{"compound": "Ni(BF₄)F", "space_group": "C2/c, #15", "method": "r2SCAN+U", "Neel temperature [K]": 14, "mean field temperature [K]": 43, "Curie Weiss temperature [K]": -43, "magnon bandwidth [meV]": 11, "fastest magnon speed [km/s]": 5.8, "slowest magnon speed [km/s]": 0.41}
{"compound": "RbLa₂AuS₄", "space_group": "Cmcm, #63", "method": "r2SCAN+rVV10", "theoretical least direct gap with spin-orbit coupling [eV]": 1.55}
{"compound": "ordered RhSn₀.₅Si₀.₅", "space_group": "P2₁/c, #14", "method": "r²SCAN", "states at the Fermi level [per eV per atom]": 0.40}
{"compound": "Nb₁₀Ga₆C", "space_group": "P3̄1m, #162", "method": "r²SCAN", "rms displacement at 298 K (Nb, c) [Å]": 0.066, "rms displacement at 298 K (Nb, perpendicular to c) [Å]": 0.062, "rms displacement at 298 K (Ga, c) [Å]": 0.083, "rms displacement at 298 K (Ga, perpendicular to c) [Å]": 0.062, "rms displacement at 298 K (C, c) [Å]": 0.072, "rms displacement at 298 K (C, perpendicular to c) [Å]": 0.068}
{"compound": "Rb₂AmP₄O₁₂", "space_group": "I4̄, #82", "method": "r2SCAN shifted to the HSE06 gap", "refractive index at long wavelengths": 1.61, "electronic permittivity": 2.59, "refractive index at 589 nm": 1.64, "birefringence at long wavelengths": 0.011, "birefringence at 589 nm": 0.015, "onset of direct absorption at 1 per μm [eV]": 3.54}
{"compound": "Zr₄IrGa", "space_group": "I422, #97", "system": "neutral boron interstitial (Bᵢ), 24 atoms per supercell", "method": "HSE06", "density of states within about 0.4 eV of the Fermi level [states/eV per atom]": 0.754}
{"compound": "holmium tritelluride (HoTe₃)", "space_group": "Cmcm, #63", "method": "r2SCAN + SOC", "remark": "The undoped crystal's own electrons and holes change the coefficient by 10 μV/K or more up to 10²¹ per cm³ at 300 K, up to 10²¹ at 600 K and up to 10²¹ at 900 K, and the second set's often at heavier doping and lower temperature too. Those values, of which some even have their sign reversed, hang on the overlap, and on giving electrons and holes the same relaxation time. r2SCAN can close a real gap", "undoped Seebeck coefficient (a, 300 K) [μV/K]": -4, "undoped Seebeck coefficient (a, 600 K) [μV/K]": -6, "undoped Seebeck coefficient (a, 900 K) [μV/K]": -9, "undoped Seebeck coefficient (b, 300 K) [μV/K]": 3, "undoped Seebeck coefficient (b, 600 K) [μV/K]": 13, "undoped Seebeck coefficient (b, 900 K) [μV/K]": 33}
{"compound": "KYSnBr₆", "space_group": "P3̄1c, #163", "method": "r2SCAN+rVV10", "remark": "has imaginary modes", "most imaginary phonon frequency [cm-1]": -16, "highest phonon frequency [cm-1]": 219, "highest longitudinal phonon frequency at gamma [cm-1]": 219}
{"compound": "alpha-mercurous molybdate", "method": "r2SCAN+rVV10", "energy above hull [meV/atom]": 0.0, "cohesive energy [eV/atom]": 4.10, "density [g/cm³]": 8.35, "formation energy with spin-orbit coupling [eV/atom]": -1.396}
{"compound": "IGZO (InGaZnO₄)", "space_group": "P2/m, #10", "system": "zinc-vacancy pair (Zn_Ga–Vac_In), chemically ordered alloy", "method": "HSE06", "remark": "Zn_Ga–v_In(+1) can rearrange into a lower defect; the host may rearrange around Zn_Ga–v_In(+1); a lower state of Zn_Ga–v_In(+1) may be missing; Zn_Ga–v_In can rearrange into a lower defect", "net spin moment (charge +1) [μB]": 3}
{"compound": "MnFe3Si4", "space_group": "R3", "system": "(11-20) surface, ending in Si over MnSi", "method": "r²SCAN", "work function [eV]": 4.94}
{"compound": "AuGeN", "space_group": "P2₁/m, #11", "method": "r²SCAN", "formation energy [eV/atom]": 0.00}
{"compound": "Sc₂Pd₅Ge₃", "space_group": "Cmc2₁, #36", "system": "(131) slab", "method": "r²SCAN", "surface energy [J/m2]": 1.33}
{"compound": "matlockite-type barium chloride fluoride", "system": "calculated at 300 K", "method": "r²SCAN", "frequency below which heat is carried (50%) [cm-1]": 53, "frequency below which heat is carried (90%) [cm-1]": 132}
{"compound": "Mg2BeO3", "space_group": "Cc", "method": "HSE06", "lowest optical phonon at the zone centre (negative if imaginary) [cm⁻¹]": 159.7}
{"compound": "Sc₃RuAl₃Sn₂", "space_group": "P6̄2m, #189", "method": "r²SCAN", "formation energy [eV/atom]": -0.68}